Calculated properties

Crystal  Space group  Method  DMC correction to E_coh [eV per atom]
Li2SrCl4  I-42d  diffusion Monte Carlo on cohesion (with LDA's fixed nodes, against r2SCAN)  0.04
SiF4  I-43m  diffusion Monte Carlo on cohesion (with LDA's fixed nodes, against r2SCAN)  0.07